1. monoclinic C$_{12}$H$_{12}$MnN$_{10}$O$_2$ (P2$_1$/c): r²SCAN+rVV10 E above hull 231 meV/atom, cohesive energy (E$_{coh}$) 4.93 eV per atom, volumetric mass density 1.74 g/cm³
2. CaTeO3 (Pca21): r²SCAN+rVV10 E above hull 48 meV/atom, cohesive energy (E$_{coh}$) 4.79 eV per atom, volumetric mass density 4.26 g/cm³, formation enthalpy with spin-orbit coupling -2.125 eV per atom; vs experiment: CaTeO3 (phase not stated): formation enthalpy -1123 kJ/mol
3. Tl2CdInCl5 (Immm): r²SCAN+rVV10 E above hull 91 meV/atom, cohesive energy (E$_{coh}$) 2.87 eV per atom, volumetric mass density 4.93 g/cm³, formation enthalpy with spin-orbit coupling -1.135 eV per atom
4. trigonal Ac$_6$MgGe$_2$S$_{14}$ (P3): r²SCAN+rVV10 E above hull 0.0 meV/atom, cohesive energy (E$_{coh}$) 5.31 eV per atom, volumetric mass density 5.63 g/cm³, formation enthalpy with spin-orbit coupling -1.996 eV per atom
5. triclinic C$_9$H$_{12}$ClCuN$_5$O$_6$ (P-1): r²SCAN+rVV10 E above hull 378 meV/atom, cohesive energy (E$_{coh}$) 4.51 eV per atom, volumetric mass density 1.90 g/cm³
6. Ba2TeF2 (I4/mmm): r²SCAN+rVV10 E above hull 0.0 meV/atom, cohesive energy (E$_{coh}$) 5.15 eV per atom, volumetric mass density 5.54 g/cm³, formation enthalpy with spin-orbit coupling -3.396 eV per atom
7. orthorhombic Rb$_3$InI$_4$ (Cmmm): r²SCAN+rVV10 E above hull 24 meV/atom, cohesive energy (E$_{coh}$) 2.76 eV per atom, volumetric mass density 3.90 g/cm³, formation enthalpy with spin-orbit coupling -1.374 eV per atom
8. orthorhombic CsNp$_2$F$_7$ (Amm2): r²SCAN+U E above hull 79 meV/atom, volumetric mass density 5.89 g/cm³
9. orthorhombic Cs$_2$BeHfS$_4$ (Fddd): r²SCAN+rVV10 E above hull 85 meV/atom, cohesive energy (E$_{coh}$) 4.62 eV per atom, volumetric mass density 3.94 g/cm³, formation enthalpy with spin-orbit coupling -1.562 eV per atom
10. tetragonal Rb$_3$InBr$_4$ (I4/mmm): r²SCAN+rVV10 E above hull 28 meV/atom, cohesive energy (E$_{coh}$) 3.03 eV per atom, volumetric mass density 3.70 g/cm³
11. tetragonal BaPr$_2$CoS$_5$ (I4/mcm): DFT (r2SCAN) (remark: 4f levels left out) E above hull 0.0 meV/atom, volumetric mass density 4.97 g/cm³, net moment of the non-4f electrons 0.00 μB per formula unit
12. tetragonal Ag$_2$CuBr$_4$ (I-42m): r²SCAN+rVV10 E above hull 49 meV/atom, cohesive energy (E$_{coh}$) 2.72 eV per atom, volumetric mass density 5.40 g/cm³
13. MgAlTiS4 (Imma): DFT (r2SCAN) E above hull 63 meV/atom, cohesive energy (E$_{coh}$) 4.58 eV per atom, volumetric mass density 2.77 g/cm³
14. monoclinic K$_2$Zn$_2$MnTe$_4$ (C2/m): r²SCAN+rVV10 E above hull 41 meV/atom, cohesive energy (E$_{coh}$) 2.87 eV per atom, volumetric mass density 4.79 g/cm³, formation enthalpy with spin-orbit coupling -0.786 eV per atom
15. C12H24N2O6S2V (P1): r²SCAN+rVV10 E above hull 116 meV/atom, cohesive energy (E$_{coh}$) 4.44 eV per atom, volumetric mass density 1.64 g/cm³
16. hexagonal Cs$_3$Mo$_2$I$_9$ (P6$_3$/mmc): r²SCAN+U+rVV10 E above hull 0.0 meV/atom, volumetric mass density 4.94 g/cm³, formation enthalpy with spin-orbit coupling -1.070 eV per atom
17. Ba2TbAg5S6 (C2/m, #12): DFT (r2SCAN) (remark: 4f levels left out) E above hull 0.0 meV/atom, volumetric mass density 5.93 g/cm³
18. monoclinic TlCu$_2$IBr$_2$ (P2$_1$/m): r²SCAN+rVV10 E above hull 5 meV/atom, cohesive energy (E$_{coh}$) 3.01 eV per atom, volumetric mass density 6.39 g/cm³, formation enthalpy with spin-orbit coupling -0.466 eV per atom
19. orthorhombic LiMnPO$_4$·H$_2$O (Pna2$_1$): r²SCAN+U E above hull 33 meV/atom, volumetric mass density 2.57 g/cm³
20. triclinic C$_{18}$H$_{10}$F$_6$ (P-1): r²SCAN+rVV10 E above hull 291 meV/atom, cohesive energy (E$_{coh}$) 5.26 eV per atom, volumetric mass density 1.70 g/cm³
21. inverse weberite ZnFeF$_5$·2H$_2$O: r²SCAN+U E above hull 0.0 meV/atom, volumetric mass density 3.21 g/cm³
22. monoclinic Mn(SO$_4$)F (C2/c): r²SCAN+U E above hull 16 meV/atom, volumetric mass density 3.41 g/cm³
23. triclinic C$_{10}$H$_{16}$N$_2$O$_8$Pd (P1): r²SCAN+rVV10 E above hull 139 meV/atom, cohesive energy (E$_{coh}$) 4.67 eV per atom, volumetric mass density 2.17 g/cm³
24. orthorhombic BaCuF$_4$ (Cmc2$_1$): DFT (r2SCAN) E above hull 0.0 meV/atom, cohesive energy (E$_{coh}$) 4.61 eV per atom, volumetric mass density 5.34 g/cm³